Calculated properties

1. Ga<sub>10</sub>CdO<sub>16</sub> in #160: HSE06 calculated SOC-corrected band gap 3.65 eV
2. SbIr7 in Fm-3m: r2SCAN-L density of states within about 0.4 eV of the Fermi energy 0.740 states/eV per atom
3. Hg<sub>2</sub>BeSe<sub>2</sub>Te in #156: PBEsol volume per atom 26.5 Å3/atom
4. OsZrSi in #62, hole transport: HSE06 + spin-orbit coupling peak thermoelectric power factor per relaxation time at room temperature 11 ×10¹⁰ W/(m K² s), peak thermoelectric power factor per relaxation time at 600 K 28 ×10¹⁰ W/(m K² s), peak thermoelectric power factor per relaxation time at 900 K 39 ×10¹⁰ W/(m K² s)
5. Y2ZnAl in P4/mmm: r2SCAN (remark: metallic, and in good metals electrons carry most of the heat) electronic part of the thermal conductivity at room temperature derived from the electrical resistivity via the W–F law 22 W m⁻¹ K⁻¹, Pugh's ratio B/G 1.52, longitudinal speed of sound 5.06 km s⁻¹, v<sub>t</sub> 3.00 km s⁻¹, mean sound velocity v<sub>m</sub> 3.32 km s⁻¹, Debye temperature θ<sub>D</sub> 347 K, κ<sub>min</sub> 0.76 W m⁻¹ K⁻¹
6. Al<sub>3</sub>RuTi<sub>2</sub> in #194: r2SCAN titanium 3d density of states at the Fermi energy per eV per titanium atom 1.14, ruthenium 4d density of states at the Fermi energy per eV per ruthenium atom 0.74, aluminum 3p density of states at the Fermi energy per eV per aluminum atom 0.15
7. Rb5LiBi2 in P63/mmc: r2SCAN+rVV10 distance to the convex hull 18 meV per atom, crystal binding energy relative to isolated atoms 1.85 eV atom⁻¹, mass density 3.78 g/cm3, ΔE<sub>f</sub> with SOC -0.488 eV atom⁻¹
8. Ag2InF5 in Cmcm, holes: HSE06 + spin-orbit coupling S (900 K, doping 1e+18 cm⁻³) 801 μV/K, S (900 K, doping 1e+19 cm⁻³) 603 μV/K, S (900 K, doping 1e+20 cm⁻³) 404 μV/K, S (900 K, doping 1e+21 cm⁻³) 204 μV/K
9. Sc<sub>2</sub>NbMo<sub>2</sub>C<sub>4</sub>H in #160: PBEsol magnetic moment 0.00 μB per atom
10. GeBr2 in R-3m: r2SCAN magnetic moment 0.00 μB per atom
11. LiV<sub>2</sub>F<sub>10</sub>·2H<sub>2</sub>O in #1: r2SCAN+U+rVV10 electron effective mass parallel to the layers 49 m_e, DOS effective mass m<sub>d</sub>* of the conduction band 23 m_e, electron effective density of states (Nc) at room temperature 2.7e+21 cm⁻³, splitting between the lowest CB and the next like-spin CB 0.03 eV, ΔE from CBM to opposite-spin CBM 0.00 eV, effective mass of holes 9.5 m_e
12. V<sub>2</sub>Mg<sub>2</sub>BaO<sub>8</sub> (0001) in #147: r2SCAN+U surface energy σ 0.60 J m⁻²
13. Al<sub>8</sub>Cu<sub>4</sub>Hf in #139: r2SCAN spectral width of the indefinite-permittivity range 0.00 eV, mean ε2 over 800–2500 nm (interband only, no Drude term) 64
14. Hf<sub>3</sub>SSe<sub>4</sub>Te in #156: HSE06+D3(BJ) (remark: without LO-TO splitting) highest Γ-point phonon frequency 313 cm-1
15. GAG in #230: r2SCAN distance to the convex hull 0.0 meV per atom, crystal binding energy relative to isolated atoms 6.72 eV atom⁻¹, mass density 5.98 g/cm3; vs experiment: density = 5.97 g/cm³ (garnet, theoretical density from lattice constant)
16. TiO<sub>2</sub>(112) (I4<sub>1</sub>/amd) deposited on cubic GaP(100): r2SCAN+rVV10 shortest interfacial contact distance 1.94 Å, interfacial dipole shift -0.519 eV
17. ordered Ta<sub>0.5</sub>Nb<sub>0.5</sub>Co in #11: r2SCAN calculated band gap E<sub>g</sub> 0.00 eV
18. YFe2Ge2 in I4/mmm: r2SCAN magnetic moment at the Fe site 2.77 Bohr magnetons, magnetic moment at the Ge site -0.05 Bohr magnetons
19. OsCa<sub>2</sub>K<sub>2</sub>O<sub>6</sub> in #12: r2SCAN ΔH<sub>f</sub> -2.12 eV atom⁻¹
20. Al<sub>6</sub>Tc (001) in #63, half a plane of Al termination above Al: r2SCAN work function Φ 3.97 eV
21. KSc(CO3)2 in #148: r2SCAN distance to the convex hull 0.0 meV per atom, crystal binding energy relative to isolated atoms 5.98 eV atom⁻¹, mass density 2.65 g/cm3
22. MoZn<sub>7</sub>Cd<sub>16</sub>Mg<sub>8</sub>Se<sub>32</sub> in #5: r2SCAN+rVV10 bulk elastic modulus 55 GPa
23. La3MnAl3Si2 in P-62m: r2SCAN lanthanum 5d density of states at the Fermi energy per eV per lanthanum atom 0.52, lanthanum 4f density of states at the Fermi energy per eV per lanthanum atom 0.052, manganese 3d density of states at the Fermi energy per eV per manganese atom 0.65, aluminum 3p density of states at the Fermi energy per eV per aluminum atom 0.16, silicon 3p density of states at the Fermi energy per eV per silicon atom 0.14
24. U<sub>2</sub>CrTl<sub>3</sub>S<sub>6</sub> in #12: r2SCAN+rVV10 ΔH<sub>f</sub> -1.14 eV atom⁻¹